{"formula": "La₂Rh₄Sb₃Sn", "sg": "P4mm", "case": "V_{Sb}⁰", "xc": "r²SCAN", "total magnetic moment change ΔM upon vacancy formation [μ_B]": -0.20}
{"formula": "Bi₂Pb₄Se₇", "sg": "C2/m", "case": "V_{Bi}⁰", "xc": "r²SCAN+rVV10", "total magnetic moment change ΔM upon vacancy formation [μ_B]": 0.00}
{"formula": "kesterite-type Cu₂SiTe₄Zn", "case": "V_{Cu}⁰", "xc": "r²SCAN", "total magnetic moment change ΔM upon vacancy formation [μ_B]": 0.00}